When hexagonal AuIn₃Ga₃Ge₂ (P6̄2m) is calculated with r2SCAN meta-GGA, the E above hull is 141 meV atom⁻¹, the cohesion energy is 2.95 eV/atom, the electronic DOS g(EF) is 0.34 per eV per atom, the unenhanced Sommerfeld coefficient γ is 7.20 mJ/(mol K²), the calculated density is 7.94 g/cc and the E_form (SOC) is 0.032 eV/atom.
We ran r²SCAN, harmonic, at constant volume on CrB-type ThPt and found that its isochoric heat capacity at 298 K from r2SCAN harmonic lattice dynamics is 49.2 J/(mol K).
When In3P2As (Imm2) is calculated with PET-OMAD-S (machine-learned potential), the softest optical mode frequency at q = 0 (negative if unstable) is 58.28 cm^-1, the directionally averaged linear coefficient of thermal expansion (CTE) at 300 K is 4.476 ppm/K, the Grüneisen constant γ at 300 K is 0.563, the Cp at 300 K is 138.36 J/(mol K) and the entropy at 298.15 K is 206.70 J/(mol K).
When rhombohedral TaNb₂Au₆ (R3̄m) (at 2 GPa) is calculated with PBEsol+DMFT, the Sommerfeld constant is 6.714 mJ/(mol K²).
We ran DFT (PBEsol) on monoclinic Cd₄As₅P₃ (P2) and found that its directionally averaged linear coefficient of thermal expansion (CTE) at 300 K is 7.727 ppm/K, its Grüneisen constant γ at 300 K is 0.649, its Cp at 300 K is 279.6 J/(mol K) and its entropy at 298.15 K is 434.4 J/(mol K).
When tetragonal TaV₂Sb (P4₂/mmc) is calculated with r2SCAN meta-GGA, the E above hull is 70 meV atom⁻¹, the cohesion energy is 5.13 eV/atom, the electronic DOS g(EF) is 0.35 per eV per atom, the unenhanced Sommerfeld coefficient γ is 3.28 mJ/(mol K²), the calculated density is 10.4 g/cc and the E_form (SOC) is -0.169 eV/atom.
We ran PBEsol+DMFT on monoclinic HfVSe₂Te₂ (P2/m) and found that its Sommerfeld constant is 40.176 mJ/(mol K²).
When cubic K₂HfRuO₆ (Fm3̄m) (on the lattice of K2NbRuO6) is calculated with PBEsol+DMFT, the Sommerfeld constant is 30.62 mJ/(mol K²).